First-principles data

PtVSe4 in Cm; r2SCAN+rVV10; Curie transition temperature: 100 K; mean-field transition temperature TMF: 258 K; asymptotic Curie temperature: 258 K; energy span of the magnon dispersion: 259 meV; spin-wave stiffness: 210 meV Å²; exchange stiffness parameter: 0.65 pJ/m